First-principles data

crystal; symmetry; case; functional; result
rhombohedral B1 S1 Ta1; R3̄m; -; HSE06; computed fundamental gap including spin–orbit effects 0.00 eV
rhombohedral Bi3 Mn1 Na4 Se8; R3̄m; -; r2SCAN+rVV10; computed fundamental gap including spin–orbit effects 0.00 eV
tetragonal Ir4 Rh5 Zn1; P4/mmm; -; r2SCAN; computed fundamental gap including spin–orbit effects 0.00 eV
monoclinic Ag1 Au3 Ca6; P2₁/m; -; r2SCAN; computed fundamental gap including spin–orbit effects 0.00 eV
trigonal Bi2 In2 Te5; P3̄m1; -; HSE06; computed fundamental gap including spin–orbit effects 0.00 eV
CoAuTe4; C2/m; -; HSE06; computed fundamental gap including spin–orbit effects 0.00 eV
hexagonal Ni1 Sb2 Zr2; P6₃/mmc; -; r2SCAN; computed fundamental gap including spin–orbit effects 0.00 eV
Cu₀.₂₅Ag₀.₇₅GaSe₂; I4̄2d; random solid solution; HSE06; "computed fundamental gap including spin–orbit effects 1.30 eV; computed band-gap bowing 0.33 eV"